We ran r2SCAN+rVV10 on C2H3CuN4S (P2_1/c, #14) and found that its elastic constant (C11) is 52.9 GPa, its elastic constant (C12) is 19.4 GPa, its elastic constant (C13) is 27.0 GPa, its elastic constant (C22) is 35.6 GPa, its elastic constant (C23) is 19.1 GPa and its elastic constant (C33) is 44.3 GPa.
We ran HSE06 on CdZn3Se2Te2 (Cm) and found that its lattice constant a is 15.79 Å, its lattice constant b is 4.260 Å, its lattice constant c is 7.396 Å, its density is 5.447 g/cm³, its mean distance to the nearest neighbour is 2.540 Å and its β of the conventional cell is 117.8 °.
When the (10-116) surface of ordered ZnTe0.25Se0.75 (R3m, #160) (Zn4TeSe3 termination above Zn4TeSe3, from the bulk band edges) is calculated with HSE06, the surface electron affinity is 3.93 eV.
When Ca12Pd12Cu12Zn8Ga (Pm-3m) is calculated with a learned potential, on a structure that the potential relaxed and DFT didn't, the volume by a learned potential, on a structure that it relaxed and DFT didn't is 18.07 Å³ per atom, the formation energy by a learned potential, on a structure that it relaxed and DFT didn't is -0.421 eV per atom and the energy above rivals by a learned potential, on a structure that it relaxed and DFT didn't is 66 meV per atom.